DFT results

| Formula | Symmetry | Method | Result |
|---|---|---|---|
| Al₂GeTe | I4̄2d, no. 122 | the study of doping limits (r2SCAN+rVV10, against HSE06's band edges) | depth of the n-type pinning level below the bottom of the conduction band 0.26 eV; p-type dopability limit above the valence band edge 0.22 eV; lower of the n-type and p-type doping limits 0.22 eV |
| Hf2Cu5Zn5 | Pmmm | r2SCAN | NN Cu–Zn separation 2.41 Å; minimum Zn–Zn interatomic distance 2.45 Å; minimum Cu–Cu interatomic distance 2.48 Å; NN Hf–Cu separation 2.81 Å |
| ErIr3B2 | P6/mmm | r2SCAN | density of states at the Fermi level with spin-orbit coupling 0.32 per eV per atom |
| Ba2Pt2Zn | Fdd2 | r2SCAN | enthalpy of formation -0.76 eV atom⁻¹ |